With r2SCAN, we obtain for rhombohedral La₂Ru₅Ga₂ (R-3m, No. 166) a unit-cell volume (hexagonal axes, Z = 6) of 974.2 Å³.
Calculations on Ca2ZnO3 (P-3m1) with PBEsol yield a unit-cell volume of 72.96 Å³, a number of formula units Z of 1 and a volume per atom of 12.16 Å³.
With LDA, we obtain for orthorhombic AgAlSeTe (I2₁2₁2₁, No. 24) a unit-cell volume of 423.9 Å³ and a number of formula units Z of 4.
Calculations on hexagonal B₂NP (P-6m2, No. 187) with LDA yield a unit-cell volume (4 atoms) of 46.69 Å³ and a volume per atom of 11.67 Å³.
With PET-OMat-S (machine-learned potential), we obtain for orthorhombic Na₂SnI₃Cl (Amm2, No. 38) a unit-cell volume of 524.1 Å³ and a number of atoms in the cell of 14.
Calculations on orthorhombic Sr₄BiAs (Cmcm, No. 63) with r²SCAN+SOC yield a unit-cell volume of 872.3 Å³ and a number of formula units Z of 4.
With HSE06, we obtain for Ag3SbSe4 (Pmn21) a unit-cell volume (16 atoms) of 447.8 Å³.
With r2SCAN, we obtain for hexagonal Mn₆Si₂B (P-62m, No. 189) a unit-cell volume of 107.5 Å³ and a number of atoms in the cell of 9.
With r²SCAN+U, we obtain for rhombohedral calcium titanium oxide (R-3c, No. 167) a unit-cell volume (hexagonal axes) of 337.2 Å³ and a number of formula units Z of 6.
Calculations on tetragonal TiPd₂ (I4/mmm, No. 139) with r2SCAN yield a unit-cell volume (6 atoms) of 91.38 Å³.
With r2SCAN, we obtain for monoclinic Sr₂NiTaO₆ (C2/m, No. 12) a unit-cell volume of 514.8 Å³ and a number of atoms in the cell of 40.
With r2SCAN, we obtain for hexagonal In₂N (P6₃mc, No. 186) a unit-cell volume (6 atoms) of 103.5 Å³.